DFT results

At the r²SCAN level, AuLiF4 (C2/c) shows a shear modulus of 16.9 GPa and a Young's modulus of 43 GPa.

At the GGA-PBE level, Na2OHI (C2/m) shows a shear modulus of 3 GPa and a Young's modulus of 8 GPa.